When Rb2NiO2 in I4/mmm is calculated with spin-polarised G₀W₀@HSE06 (with r2SCAN+U's spin-orbit coupling added), the exchange splitting of the conduction band minimum from G0W0 on top of HSE06 including spin-orbit coupling is 0.00 eV, the fundamental gap from one-shot GW on top of HSE06 including spin–orbit effects is 5.70 eV and the E(lowest empty d) − E_CBM (G₀W₀/HSE06 + SOC) is 0.00 eV.